Formula, Space group, System, observed, Theory, Result
Rb2ThF6 (rubidium thorium fluoride), #189, at 300 K, -, r2SCAN meta-GGA, lattice thermal conductivity within one 100 nm grain (a) 1.1 W/(m K); lattice thermal conductivity within one 100 nm grain (b) 1.1 W/(m K); lattice thermal conductivity within one 100 nm grain (c) 2.8 W/(m K)
Zn2GaV3O8 (zinc gallium vanadium oxide), #148, -, -, r2SCAN+U, computed band gap 1.51 eV
Rb2NpF8, I4/mmm, -, -, r2SCAN meta-GGA, shear modulus 5.1 GPa; Young's modulus 14.1 GPa; Poisson ratio 0.37; density 3.85 g/cm³; hydrostatic bulk modulus 16.6 GPa; universal anisotropy index 0.83
36H-SiC, -, +4.5% shear strain between [0001] and [11-20], "unstrained SiC (3C, F-43m): smallest direct gap = 5.8 eV (X5v-X1c critical point transition, assigned with band calculation, reflectivity)", DD-RSH-CAM, computed smallest direct gap 3.977 eV
Mg6ZnIn2, P-62m, "(10-10) surface, 21.0 Å film", -, r2SCAN+rVV10, work function 3.96 eV
C26H22Bi2Br6S4, #2, -, -, r2SCAN+rVV10, electron effective mass 1.40 electron masses
intermetallic FePd6Au, #123, -, -, TM, density of states within about 0.2 eV of the Fermi level 0.906 states/eV per atom; spin polarisation near the Fermi level -32.48 %; largest spin moment on one atom 3.302 μB
NbFe3B2 (niobium iron boride), #65, -, -, r2SCAN meta-GGA, mean Bader basin volume (Nb) 13.6 Å³; mean Bader basin volume (Fe) 10.3 Å³; mean Bader basin volume (B) 8.3 Å³
BaAl(BO3)F2, #190, at 600 K, -, r2SCAN meta-GGA, frequency below which heat is carried (50%) 67 cm-1; frequency below which heat is carried (90%) 455 cm-1
zircon-type ZrSiO4(100) on top of trigonal Te(10-10), -, -, -, r2SCAN+rVV10, work of separation 0.379 J/m²; shortest distance across 3.08 Å; interface dipole 0.803 eV
EuNb2O6 (europium niobium oxide), #62, -, -, r2SCAN meta-GGA, "electrons per atom (filled shells, O 2p) 4.8; band centre from the valence band top (filled shells, O 2p) -5.42 eV"
Cs2NbSeS2, #12, -, -, r2SCAN+rVV10 shifted to the HSE06 gap, computed onset above band gap 0.27 eV; onset of direct absorption at 10 per μm 3.49 eV; direct absorption at 589 nm 1.3 per μm; efficiency of an ideal solar cell 0.5 μm thick by direct absorption 13.1 %